First-principles data

Calculations on orthorhombic Cu2Au9Be (space group Cmcm) with r2SCAN meta-GGA yield a formation energy from the elements of 0.0 eV/atom.
With HSE06 hybrid DFT, we obtain for NiAs-type AuSn (+3% uniaxial deformation along [1-100], cell otherwise fixed) a computed E_gap of 0.0 eV. Measurements on unstrained AuSn (B8_1, P63/mmc) find a band gap of 0 eV (a metal, no gap).